Bi2SF4 [#136] was studied in r2SCAN, where its formation energy equals -2.0 eV/atom.
HgScF5 [#71] was studied in r2SCAN+rVV10, where its CBM effective mass equals 0.71 m_e.